Mg2O4Si (space group Fd-3m, No. 227), electron transport; HSE06 + SOC; Seebeck coefficient (1e+18 cm⁻³ doping, 600 K) -465 μV/K; Seebeck coefficient (1e+19 cm⁻³ doping, 600 K) -270 μV/K; Seebeck coefficient (1e+20 cm⁻³ doping, 600 K) -104 μV/K
Sr2V3O9 (space group Cc), (010) surface; r²SCAN; E_vac − E_VBM 5.01 eV
Bi2S2Se (space group R3m, No. 160); M08-SO; calculated band-gap energy 2.83 eV
Cu2S3Si (space group Cmc2_1, No. 36), ε_[100] = -2%, uniaxial; r²SCAN; frequency of the lowest Γ-point optical mode (negative values denote imaginary frequencies) 70.40 1/cm; mean high-frequency relative permittivity 7.863; orientationally averaged refractive index in the long-wavelength limit 2.804